Simulation summary

DFT (r2SCAN) predicts that YAg7Ga5 [Imm2] has an energy above the ground-state hull of 66 meV atom⁻¹, an E_coh per atom of 3.08 eV per atom, a density of states at the Fermi energy of 0.29 per eV per atom, an unrenormalised electronic heat capacity coefficient of 8.8 mJ/(mol K²) and a theoretical density of 8.69 g/cm³.
DFT (r2SCAN) gives Ca3Cu3Ga [C2/m] an energy above the ground-state hull of 35 meV atom⁻¹, an E_coh per atom of 3.18 eV per atom, a density of states at the Fermi energy of 0.59 per eV per atom, an unrenormalised electronic heat capacity coefficient of 9.73 mJ/(mol K²) and a theoretical density of 4.11 g/cm³.
r2SCAN+rVV10 gives Tl2U3Se6 [C2/m] an energy above the ground-state hull of 35 meV atom⁻¹, an E_coh per atom of 4.82 eV per atom, a density of states at the Fermi energy of 0.49 per eV per atom, an unrenormalised electronic heat capacity coefficient of 12.6 mJ/(mol K²), a theoretical density of 7.59 g/cm³ and a formation enthalpy with spin-orbit coupling of -1.245 eV per atom.
DFT (r2SCAN) predicts that Mg2PtAu4 [I4/mmm] has an energy above the ground-state hull of 35 meV atom⁻¹, an E_coh per atom of 3.73 eV per atom, a density of states at the Fermi energy of 0.19 per eV per atom, an unrenormalised electronic heat capacity coefficient of 3.22 mJ/(mol K²), a theoretical density of 13.46 g/cm³ and a formation enthalpy with spin-orbit coupling of -0.482 eV per atom.
r2SCAN+rVV10 predicts that Ag3PbCl8 [Cm] has an energy above the ground-state hull of 60 meV atom⁻¹, an E_coh per atom of 2.66 eV per atom, a density of states at the Fermi energy of 0.37 per eV per atom, an unrenormalised electronic heat capacity coefficient of 10.6 mJ/(mol K²), a theoretical density of 4.48 g/cm³ and a formation enthalpy with spin-orbit coupling of -0.712 eV per atom.
DFT (r2SCAN) predicts that MnNi2Pd8 [C2/m] has an energy above the ground-state hull of 26 meV atom⁻¹, an E_coh per atom of 4.25 eV per atom, a density of states at the Fermi energy of 0.76 per eV per atom, an unrenormalised electronic heat capacity coefficient of 19.8 mJ/(mol K²) and a theoretical density of 10.81 g/cm³.
DFT (r2SCAN) predicts that Ca8RhPt2 [Cm] has an energy above the ground-state hull of 85 meV atom⁻¹, an E_coh per atom of 3.54 eV per atom, a density of states at the Fermi energy of 0.43 per eV per atom, an unrenormalised electronic heat capacity coefficient of 11.2 mJ/(mol K²), a theoretical density of 4.14 g/cm³ and a formation enthalpy with spin-orbit coupling of -0.476 eV per atom.
DFT (r2SCAN) gives Nb5VRh2 [P-4m2] an energy above the ground-state hull of 29 meV atom⁻¹, an E_coh per atom of 6.26 eV per atom, a density of states at the Fermi energy of 0.57 per eV per atom, an unrenormalised electronic heat capacity coefficient of 10.80 mJ/(mol K²) and a theoretical density of 9.08 g/cm³.